DFT results

Q: What does SevenNet-l3i5 (machine-learned potential) give for Cs2Zn3N2S (P6/mmm)?
A: The volume of the unit cell (8 atoms) is 221.2 Å³ and the volume per atom is 27.65 Å³.

Q: What does GGA-PBEsol give for Ca2MnSeO6 (I4/m) (remark: not the ground state)?
A: The unit cell volume (20 atoms) is 219.6 Å³.

Q: What does DFT-LDA give for Sc6As2PS3 (C2/m)?
A: The conventional cell volume (Z = 2) is 425.5 Å³ and the volume per atom is 17.73 Å³.

Task: estimate the GAM result for Zn3InGaS6 (R3m).
Answer: unit cell volume (hexagonal axes) 728.0 Å³ and number of formula units Z 3